Simulation summary

- film of nickel(111) on K-terminated potassium magnesium fluoride (001): r²SCAN+rVV10 with HSE06 band edges φ_Bn 5.43 eV
- WTl2Cl4Br2 (C2/m): PET-OMat-S (machine-learned potential) heat of formation -1.02 eV/atom
- FeNbSi (Pnma): r2SCAN meta-GGA volume per atom 13.9 Å^3/atom
- SnCa5Se6 (C2/m), at a temperature of 600 K: r²SCAN+rVV10 50% thermal conductivity accumulation frequency 47 cm⁻¹, 90% thermal conductivity accumulation frequency 132 cm⁻¹
- LiCuGa2Se4 (I-42m), on the lattice of LiCuAl2Se4: HSE06 hybrid DFT lowest zone-centre optic mode frequency (negative when imaginary) 71.15 cm⁻¹
- ErNaO2 (R-3m), at a temperature of 300 K: r2SCAN meta-GGA median speed of the phonons responsible for heat conduction along the hardest heat-flow direction 2.0 km/s, median heat-carrier lifetime in the least thermally conductive direction 19 ps
- HfGeN2O (Cc): r2SCAN meta-GGA calculated lowest direct band-gap energy E_dir 3.902 eV
- AlSrGe (P-6m2): r2SCAN meta-GGA bulk modulus 52 GPa
- In2S2Te (I41md): r2SCAN meta-GGA lowest zone-centre optic mode frequency (negative when imaginary) 35.14 cm⁻¹, κ_l,avg (300 K) 1.865 W m⁻¹ K⁻¹, lattice contribution to the thermal conductivity normal to the c axis at 300 K 1.838 W m⁻¹ K⁻¹, c-axis component of the lattice thermal conductivity tensor at 300 K 1.919 W m⁻¹ K⁻¹, mean κ_lat of the monoisotopic crystal at T = 300 K 1.875 W m⁻¹ K⁻¹
- MnHfAs2O8 (I-4m2), at a temperature of 300 K: r²SCAN+U 50% thermal conductivity accumulation frequency 73 cm⁻¹, 90% thermal conductivity accumulation frequency 178 cm⁻¹
- melt-quenched amorphous 27.4In2O3–28GeO2–24.2SnO2–20.4SiO2 (mol%): r²SCAN+rVV10 (remark: a learned potential made the glass; this method failed its lab check; its conductivities tend to be low) κ at 300 K in the Allen-Feldman model 0.656 W m⁻¹ K⁻¹, thermal diffusivity a (T = 300 K) 0.284 mm²/s
- CuPdTiHf (P4mm): optB88-vdW (remark: doubtful: it includes the strain energy of another functional's geometry) heat of formation -0.40 eV/atom
- Cr2GaC MAX phase (P63/mmc): PBEsol+DMFT largest long-lived d-shell local moment in the paramagnetic state 0.384 Bohr magnetons, largest instantaneous d-shell moment m_inst 1.956 Bohr magnetons, mass enhancement factor 1.369
- monoclinic HfO2, N_O–F_i pair: HSE06 hybrid DFT (remark: N_O–F_i(+2) can rearrange into a lower defect; the host may rearrange around N_O–F_i(+2); N_O–F_i(0) can rearrange into a lower defect; N_O–F_i can rearrange into a lower defect) charge-state transition level (2+/0) referenced to the VBM 1.85 eV, charge-state transition level (2+/0) under the CBM 3.84 eV
- melt-quenched amorphous 69.3SiO2–19.6Y2O3–11.1La2O3 (mol%): r²SCAN+rVV10 (remark: a learned potential made the glass) high-frequency dielectric constant 3.06, static dielectric constant ε_0 11.6
- AlSc2B6 (Pbam): r2SCAN meta-GGA bulk modulus 197 GPa